Simulation summary

When MgO₄SnZn (space group Imma) is calculated with PET-OMat-S+D3(BJ) (machine-learned potential), the conventional cell volume is 327.3 Å³ and the number of formula units Z is 4. We ran PET-OMAD-S (machine-learned potential) on O₃PtSr (space group Cmcm) and found that its unit cell volume is 245.4 Å³ and its number of formula units Z is 4. We ran DFT-PBEsol on Bi2RuScO6 (space group P4/mmm) and found that its unit-cell volume is 125.7 Å³, its number of formula units Z is 1 and its volume per atom is 12.57 Å³. When In₄MgNi (space group P4/mmm) is calculated with r²SCAN+rVV10, the unit cell volume is 137.6 Å³ and the number of formula units Z is 1. When CaSn2Se3 (space group Immm) is calculated with PET-OMat-S+D3(BJ) (machine-learned potential), the cell volume (12 atoms) is 318.6 Å³ and the volume per atom is 26.55 Å³. When Mg3O2S (space group Pmc21) is calculated with r²SCAN+rVV10, the unit cell volume is 989.3 Å³ and the number of formula units Z is 12. We ran DFT-r2SCAN on BaGdCuO2(BO3) (space group P4bm) and found that its unit cell volume is 222.5 Å³, its number of formula units Z is 2 and its volume per atom is 12.36 Å³. When AlGa₂InSb₄ (space group P222) is calculated with DFT-PBEsol, the unit cell volume is 191.6 Å³, the number of atoms in the cell is 8 and the volume per atom is 23.95 Å³. We ran HSEsol on Rb3BP2 (space group C2/c) and found that its volume of the unit cell is 754.6 Å³ and its number of atoms in the cell is 24. We ran DFT-r2SCAN on NZr₂ (space group P4₂/mnm) and found that its cell volume (Z = 2) is 96.82 Å³ and its volume per atom is 16.14 Å³. We ran DFT (LDA) on ScGaTe2H2 (space group Pmm2) and found that its cell volume (6 atoms) is 104.3 Å³. When CdMg₂O₄Zn (space group R3m) is calculated with DFT-r2SCAN, the unit cell volume (hexagonal axes) is 248.1 Å³ and the number of formula units Z is 3. When O₉Pb₃Sb₄ (space group R3) is calculated with DFT-HSE06, the unit-cell volume (hexagonal axes, 48 atoms) is 1056 Å³. When MnO₄W (space group P2/c) is calculated with r²SCAN+rVV10, the unit cell volume (12 atoms) is 135.1 Å³ and the volume per atom is 11.26 Å³. We ran DFT-r2SCAN on As₂La₄SSe₂ (space group C2/m) and found that its unit cell volume (Z = 2) is 522.0 Å³. When CsAgUTeS2 (space group Cmcm) is calculated with r²SCAN+rVV10, the conventional cell volume (Z = 4) is 758.6 Å³.